Computed values

formula, symmetry, functional, result
CrBi2Na3Se6, C2/m, DFT-HSE06, calculated E_gap 1.4 eV
Ge4SSeTe2, R3m, DFT-PBEsol, softest optical mode frequency at q = 0 (negative if unstable) 46.08 cm-1